Calculated properties

Crystal  Symmetry  Method  Result
N3 Y1 Zr2  Immm  r²SCAN  electrical resistivity of a square nanowire 8 nm wide at room temperature (r2SCAN, with any SOC correction) 25.5 μΩ-cm; r2SCAN Drude scattering time τ of electrons at room temperature, including any SOC correction 6.2 fs; phonon-limited resistivity at 77 K from the Ziman formula (r2SCAN, including any spin-orbit correction) 1.44 μΩ-cm; unscreened plasma frequency (r2SCAN, spin-orbit corrected where applicable) 6.69 eV; temperature coefficient of the phonon-limited resistivity at room temperature (r2SCAN, with any spin-orbit correction) 0.436 % per K; electrical resistivity anisotropy ratio (max/min) 1.20
Dy1 Zn5  P6/mmm  r²SCAN  electrical resistivity of a square nanowire 8 nm wide at room temperature (r2SCAN, with any SOC correction) 22.5 μΩ-cm; Drude scattering time τ at room temperature 9.8 fs; phonon-limited resistivity at 77 K from the Ziman formula (r2SCAN, including any spin-orbit correction) 3.46 μΩ-cm; intraband plasma energy at the r2SCAN level 5.32 eV; temperature coefficient of the phonon-limited resistivity at room temperature (r2SCAN, with any spin-orbit correction) 0.348 % per K; resistivity anisotropy ρ_max/ρ_min (r2SCAN, with any spin-orbit correction) 1.62
Al4 Ni1 Sr1  Pmma  r²SCAN  electrical resistivity of a square nanowire 8 nm wide at room temperature (r2SCAN, with any SOC correction) 39.1 μΩ-cm; r2SCAN Drude scattering time τ of electrons at room temperature, including any SOC correction 17.9 fs; phonon-limited resistivity at 77 K from the Ziman formula (r2SCAN, including any spin-orbit correction) 3.18 μΩ-cm; unscreened plasma frequency (r2SCAN, spin-orbit corrected where applicable) 3.28 eV; temperature coefficient of the phonon-limited resistivity at room temperature (r2SCAN, with any spin-orbit correction) 0.383 % per K; electrical resistivity anisotropy ratio (max/min) 1.42
β-Nb2C  P-31m  r²SCAN  electrical resistivity of a square nanowire 8 nm wide at room temperature (r2SCAN, with any SOC correction) 47.5 μΩ-cm; r2SCAN Drude scattering time τ of electrons at room temperature, including any SOC correction 13.2 fs; phonon-limited resistivity at 77 K from the Ziman formula (r2SCAN, including any spin-orbit correction) 4.33 μΩ-cm; unscreened plasma frequency (r2SCAN, spin-orbit corrected where applicable) 3.13 eV; phonon-limited temperature coefficient of resistivity α (300 K) 0.400 % per K; resistivity anisotropy ρ_max/ρ_min (r2SCAN, with any spin-orbit correction) 1.41
In1 Ni2 Tb2  Cmmm  r²SCAN  electrical resistivity of a square nanowire 8 nm wide at room temperature (r2SCAN, with any SOC correction) 19.0 μΩ-cm; Drude scattering time τ at room temperature 12.8 fs; phonon-limited resistivity at 77 K from the Ziman formula (r2SCAN, including any spin-orbit correction) 3.89 μΩ-cm; intraband plasma energy at the r2SCAN level 4.37 eV; temperature coefficient of the phonon-limited resistivity at room temperature (r2SCAN, with any spin-orbit correction) 0.349 % per K; resistivity anisotropy ρ_max/ρ_min (r2SCAN, with any spin-orbit correction) 3.41